SevenNet-0 (machine-learned potential) run on La2S2Te (No. 164) finished: conventional cell volume (5 atoms) = 152.5 Å³